formula, symmetry, functional, remark, result, measured
Rb2PbSnBr6, P21/c, r2SCAN+rVV10, -, energy above the ground-state hull 25 meV/atom; E_coh per atom 3.09 eV per atom; density ρ 4.47 g cm⁻³; energy of formation including the spin-orbit interaction -1.344 eV per atom, -
tetragonal ZrTlFr2OF5, "I4mm, tetragonal", r2SCAN meta-GGA, -, energy above the ground-state hull 16 meV/atom; density ρ 6.48 g cm⁻³; energy of formation including the spin-orbit interaction -3.103 eV per atom, -
trigonal HfNaKBr6, "P-31c, trigonal", r2SCAN+rVV10, -, energy above the ground-state hull 28 meV/atom; E_coh per atom 3.69 eV per atom; density ρ 3.96 g cm⁻³; energy of formation including the spin-orbit interaction -1.724 eV per atom, -
rhombohedral RhBi2AgO6, "R3, rhombohedral", r2SCAN meta-GGA, -, energy above the ground-state hull 61 meV/atom; E_coh per atom 3.91 eV per atom; density ρ 8.54 g cm⁻³; energy of formation including the spin-orbit interaction -0.828 eV per atom, -
C12H15NO, P21, r2SCAN+rVV10, -, energy above the ground-state hull 173 meV/atom; E_coh per atom 4.76 eV per atom; density ρ 1.29 g cm⁻³, -
Eu3Sb5O12, I-43m, r2SCAN meta-GGA, -, energy above the ground-state hull 14 meV/atom; E_coh per atom 4.81 eV per atom; density ρ 6.43 g cm⁻³; energy of formation including the spin-orbit interaction -2.143 eV per atom, -
hexagonal CoRaO3, "P6_3/mmc, hexagonal", r2SCAN+U, "One compound that might be among its lowest competing phases, Ra8Co7O21 (structure by analogy, space group Fdd2, with 72 atoms in its primitive cell), went uncalculated, so the energy above the hull may be too low", energy above the ground-state hull 0.0 meV/atom, -
monoclinic WV2O8, "Cm, monoclinic", r2SCAN meta-GGA, -, energy above the ground-state hull 25 meV/atom; E_coh per atom 6.03 eV per atom; density ρ 4.81 g cm⁻³; energy of formation including the spin-orbit interaction -2.388 eV per atom, -
6R-lead(II) iodide, -, r2SCAN+rVV10, -, energy above the ground-state hull 0.0 meV/atom; E_coh per atom 2.73 eV per atom; density ρ 5.99 g cm⁻³; energy of formation including the spin-orbit interaction -0.644 eV per atom, "PbI2 (P-3m1): cohesive energy = 2.02 eV per atom (heats of formation); PbI2 (hexagonal, P-3m1): density = 6160 kg/m³, or 6.16 g/cm³ (298 K); PbI2 (trigonal, P-3m1): formation enthalpy = -0.6063 eV/atom (298 K)"
orthorhombic Ga2Y4O9, "Pbcn, orthorhombic", r2SCAN meta-GGA, -, energy above the ground-state hull 59 meV/atom; E_coh per atom 6.43 eV per atom; density ρ 5.18 g cm⁻³, -
monoclinic Cu4Na2S3, "C2/m, monoclinic", r2SCAN meta-GGA, -, energy above the ground-state hull 19 meV/atom; E_coh per atom 3.58 eV per atom; density ρ 4.48 g cm⁻³, "density = 4.45 g/cm³ (Ag4K2S3 type, single crystal, directly measured density)"
MgCrSi2O6, C2/c, r2SCAN+U, -, energy above the ground-state hull 80 meV/atom; density ρ 3.56 g cm⁻³, -